DFT results

Formula & Symmetry & Method & Remark & Result & experiment \\
\hline
AuBaIn2 & Cmcm, no. 63 & DFT (r2SCAN) & - & distance to the convex hull 28 meV/atom; energy of cohesion 3.20 eV per atom; electronic DOS g(E_F) 0.46 per eV per atom; band value of the electronic specific heat coefficient 4.36 mJ/(mol K²); mass density 8.15 g/cm^3; ΔH_f (incl. SOC) -0.644 eV per atom & - \\
Cd2K3O6Rh & C2/m, no. 12 & DFT (r2SCAN) & - & distance to the convex hull 0.0 meV/atom; energy of cohesion 3.54 eV per atom; electronic DOS g(E_F) 0.17 per eV per atom; band value of the electronic specific heat coefficient 4.8 mJ/(mol K²); mass density 5.25 g/cm^3 & - \\
BaPtZr & P4/nmm, no. 129 & DFT (r2SCAN) & - & distance to the convex hull 53 meV/atom; energy of cohesion 5.22 eV per atom; electronic DOS g(E_F) 0.92 per eV per atom; band value of the electronic specific heat coefficient 6.48 mJ/(mol K²); mass density 8.13 g/cm^3; ΔH_f (incl. SOC) -0.750 eV per atom & - \\
Ni4PdS8 & F-43m, no. 216 & PBEsol+DMFT & - & electronic specific-heat coefficient γ 12.73 mJ/(mol K²) & - \\
IrRh3Y2 & R-3m, no. 166 & DFT (r2SCAN) & - & distance to the convex hull 0.0 meV/atom; energy of cohesion 6.08 eV per atom; electronic DOS g(E_F) 0.47 per eV per atom; band value of the electronic specific heat coefficient 6.66 mJ/(mol K²); mass density 10.66 g/cm^3; ΔH_f (incl. SOC) -0.804 eV per atom & - \\
CuFe5 & Cmmm, no. 65 & DFT (r2SCAN) & - & distance to the convex hull 77 meV/atom; energy of cohesion 4.46 eV per atom; electronic DOS g(E_F) 0.83 per eV per atom; band value of the electronic specific heat coefficient 11.70 mJ/(mol K²); mass density 8.07 g/cm^3 & - \\
Au4HfMn & P4/mmm, no. 123 & DFT (r2SCAN) & - & distance to the convex hull 24 meV/atom; energy of cohesion 4.32 eV per atom; electronic DOS g(E_F) 0.34 per eV per atom; band value of the electronic specific heat coefficient 4.80 mJ/(mol K²); mass density 15.97 g/cm^3; ΔH_f (incl. SOC) -0.466 eV per atom & - \\
ordered Ta0.5Nb0.5AsP & Cm, no. 8 & PBEsol+DMFT & - & electronic specific-heat coefficient γ 0.321 mJ/(mol K²) & - \\
CaIn2Y & Fm-3m, no. 225 & DFT (r2SCAN) & - & distance to the convex hull 28 meV/atom; energy of cohesion 3.33 eV per atom; electronic DOS g(E_F) 0.48 per eV per atom; band value of the electronic specific heat coefficient 4.56 mJ/(mol K²); mass density 5.46 g/cm^3 & - \\
GaHfZr & Fmmm, no. 69 & DFT (r2SCAN) & - & C_V at 50 K 25.8 J/(mol K); C_V at 100 K 53.1 J/(mol K); C_V at 200 K 68.1 J/(mol K); C_V at 298 K 71.7 J/(mol K); C_V at 600 K 74.1 J/(mol K); C_V at 1000 K 74.4 J/(mol K) & - \\
Hf2Ni2Sn & P42/mnm, no. 136 & PBEsol+DMFT & - & electronic specific-heat coefficient γ 5.810 mJ/(mol K²) & - \\
La2Pd5Zn12 & R-3m & DFT (r2SCAN) & - & distance to the convex hull 60 meV/atom; energy of cohesion 2.89 eV per atom; electronic DOS g(E_F) 0.49 per eV per atom; band value of the electronic specific heat coefficient 22.0 mJ/(mol K²); mass density 8.34 g/cm^3 & - \\
Pt2Sn & I4/mmm, no. 139 & r²SCAN, harmonic & - & r2SCAN first phonon gap ω_top/ω_bottom (no gap = 1) 1.08; r2SCAN ZPE 22.6 meV/atom; S_vib(298 K, r2SCAN) 124.2 J/(mol K) & - \\
P2RbS7V & C2, no. 5 & r²SCAN+rVV10 & - & C_V at 50 K 69 J/(mol K); C_V at 100 K 134 J/(mol K); C_V at 200 K 204 J/(mol K); C_V at 298 K 234 J/(mol K); C_V at 600 K 263 J/(mol K); C_V at 1000 K 270 J/(mol K) & - \\
CCr2GeLaSi & P4mm, no. 99 & PBEsol+DMFT & - & electronic specific-heat coefficient γ 20.244 mJ/(mol K²) & - \\
amorphous Zr68Hf16Y16 oxide & - & r²SCAN+rVV10 & a learned potential made the glass & vibrational entropy at 300 K 2.33 k_B per atom; E_ZPE 66.8 meV/atom & - \\
AuPd3 & Imm2, no. 44 & DFT (r2SCAN) & - & distance to the convex hull 42 meV/atom; energy of cohesion 3.94 eV per atom; electronic DOS g(E_F) 1.06 per eV per atom; band value of the electronic specific heat coefficient 10.04 mJ/(mol K²); mass density 13.7 g/cm^3; ΔH_f (incl. SOC) -0.021 eV per atom & - \\
Fe2Ni6V & C2/m, no. 12 & DFT (r2SCAN) & - & distance to the convex hull 71 meV/atom; energy of cohesion 4.75 eV per atom; electronic DOS g(E_F) 0.76 per eV per atom; band value of the electronic specific heat coefficient 16.02 mJ/(mol K²); mass density 8.58 g/cm^3 & - \\
La2Sn4Zr3 & P21/c, no. 14 & DFT (r2SCAN) & - & distance to the convex hull 0.0 meV/atom; energy of cohesion 5.00 eV per atom; electronic DOS g(E_F) 0.68 per eV per atom; band value of the electronic specific heat coefficient 14.40 mJ/(mol K²); mass density 7.15 g/cm^3; ΔH_f (incl. SOC) -0.782 eV per atom & - \\
La3Pd4Zn4 & Immm & DFT (r2SCAN) & - & lattice vibrational entropy at 50 K 81 J/(mol K); lattice vibrational entropy at 100 K 208 J/(mol K); lattice vibrational entropy at 200 K 377 J/(mol K); lattice vibrational entropy at 298 K 482 J/(mol K); lattice vibrational entropy at 600 K 671 J/(mol K); lattice vibrational entropy at 1000 K 811 J/(mol K) & - \\
Tl2GeTe5 & P4/mbm & r²SCAN+rVV10 & - & distance to the convex hull 0.0 meV/atom; energy of cohesion 2.85 eV per atom; electronic DOS g(E_F) 0.03 per eV per atom; band value of the electronic specific heat coefficient 0.56 mJ/(mol K²); mass density 7.19 g/cm^3; ΔH_f (incl. SOC) -0.154 eV per atom & density = 7.34 g/cm³ (tetragonal, X-ray density) \\
AlHfV & Cmcm, no. 63 & DFT (r2SCAN) & - & distance to the convex hull 71 meV/atom; energy of cohesion 5.16 eV per atom; electronic DOS g(E_F) 0.55 per eV per atom; band value of the electronic specific heat coefficient 3.90 mJ/(mol K²); mass density 8.26 g/cm^3; ΔH_f (incl. SOC) -0.285 eV per atom & - \\
Cl12RhSc7 & R-3, no. 148 & DFT (r2SCAN) & - & distance to the convex hull 15 meV/atom; energy of cohesion 4.55 eV per atom; electronic DOS g(E_F) 0.18 per eV per atom; band value of the electronic specific heat coefficient 8.6 mJ/(mol K²); mass density 2.96 g/cm^3 & - \\
IrSi3Sr & I4mm, no. 107 & DFT (r2SCAN) & - & distance to the convex hull 0.0 meV/atom; energy of cohesion 5.23 eV per atom; electronic DOS g(E_F) 0.35 per eV per atom; band value of the electronic specific heat coefficient 4.10 mJ/(mol K²); mass density 6.63 g/cm^3; ΔH_f (incl. SOC) -0.640 eV per atom & - \\
Hf2MnRh & P4/mmm, no. 123 & PET-OMAD-S (machine-learned potential) & - & entropy at 298.15 K 137.72 J/(mol K) & - \\
ordered YTlTe0.5S1.5 & Cm, no. 8 & DFT (PBEsol) & - & relative permittivity ε_r (electronic contribution, averaged over directions) 8.820; directionally averaged linear coefficient of thermal expansion (CTE) at 300 K 19.34 10⁻⁶/K; heat-capacity-weighted average of the mode Grüneisen parameters at 300 K 1.734; isobaric heat capacity at 300 K 98.28 J/(mol K); entropy at 298.15 K 168.64 J/(mol K); zero-frequency electronic refractive index (directional average) 2.970 & - \\
AuO2Sc & R-3m, no. 166 & PET-OMAD-S (machine-learned potential) & - & entropy at 298.15 K 99.44 J/(mol K) & - \\
Fe6Ta7 & R-3m, no. 166 & DFT (r2SCAN) & - & V(300 K) 14.92 Å^3/atom; mass density at 300 K 13.71 g/cm^3; bulk modulus without zero-point or thermal effects 200 GPa; bulk modulus K at T = 0 K 198 GPa; bulk modulus K at T = 300 K 195 GPa; constant-pressure heat capacity at 300 K 312 J/(mol K) & - \\
Ag3SnBr2F6 & C2/m & DFT (r2SCAN) & - & distance to the convex hull 4 meV/atom; energy of cohesion 3.28 eV per atom; electronic DOS g(E_F) 0.39 per eV per atom; band value of the electronic specific heat coefficient 11.0 mJ/(mol K²); mass density 5.53 g/cm^3; ΔH_f (incl. SOC) -1.625 eV per atom & - \\
Zr3C2N & I4/mmm & DFT (r2SCAN) & - & lowest zone-center optical phonon frequency (negative if imaginary) 183.9 cm^-1; directionally averaged linear coefficient of thermal expansion (CTE) at 300 K 5.838 10⁻⁶/K; heat-capacity-weighted average of the mode Grüneisen parameters at 300 K 1.695; isobaric heat capacity at 300 K 116.64 J/(mol K); entropy at 298.15 K 106.98 J/(mol K) & - \\
LaPdSiN & P4/nmm & PBEsol+DMFT & - & electronic specific-heat coefficient γ 3.748 mJ/(mol K²) & - \\
wurtzite gallium(III) antimonide (GaSb) & P63mc, no. 186 & r²SCAN+rVV10 & - & lattice vibrational entropy at 50 K 12.2 J/(mol K); lattice vibrational entropy at 100 K 30.2 J/(mol K); lattice vibrational entropy at 200 K 58.0 J/(mol K); lattice vibrational entropy at 298 K 76.4 J/(mol K); lattice vibrational entropy at 600 K 110.2 J/(mol K); lattice vibrational entropy at 1000 K 135.6 J/(mol K) & GaSb (F-43m): standard entropy = 18.18 cal/(mol K) (298.15 K) \\